First-principles data

* BaTa4C6 (P4/mmm, tetragonal): SG4 atomic volume 14.8 Å^3/atom
* MgCd7Ga (Fmm2, orthorhombic): DFT-PBEsol atomic volume 20.5 Å^3/atom